Computed values

Co1 O3 Ra1 [P63/mmc]; r2SCAN+U; volume of the unit cell (Z = 2) 140.2 Å³